Q: What does r²SCAN+rVV10 give for rhombohedral BaTiO₃(112̄0) covered by cubic Cu₃VSe₄(110)?
A: The minimum distance across the interface d_min is 1.91 Å.

Task: estimate the r²SCAN+rVV10 result for cubic BaF₂(110) covered by trigonal SiO₂(011̄1).
Answer: minimum distance across the interface d_min 1.61 Å

Task: estimate the r²SCAN+rVV10 result for cubic GaP(110) covered by tetragonal SrNb₄O₆(001).
Answer: minimum distance across the interface d_min 2.97 Å and interface dipole (ID) -2.65 eV

Task: estimate the r²SCAN+rVV10 result for P63/mmc Ta4AlC3(0001) on P-4m2 AlGaAs2(112) [zincblende (110)].
Answer: minimum distance across the interface d_min 2.56 Å and interface dipole (ID) 0.698 eV

Q: What does r²SCAN+rVV10 give for tetragonal AgLaOS(001) covered by hexagonal CrSb(101̄0)?
A: The minimum distance across the interface d_min is 2.69 Å and the interface dipole (ID) is 0.776 eV.

Q: What does r²SCAN+rVV10 give for Cmcm Zr3AlN(021) on Pnna GeAsSe(001)?
A: The minimum distance across the interface d_min is 2.45 Å and the interface dipole (ID) is -0.96 eV.

Q: What does r²SCAN+rVV10 give for cubic CdTe(110) covered by tetragonal Nb₄O₅(100)?
A: The minimum distance across the interface d_min is 2.82 Å and the interface dipole (ID) is 0.31 eV.

Task: estimate the r²SCAN+rVV10 result for orthorhombic ZrO₂(110) covered by tetragonal TiAlN₂(001) [rock salt (100)].
Answer: minimum distance across the interface d_min 1.89 Å and interface dipole (ID) -0.968 eV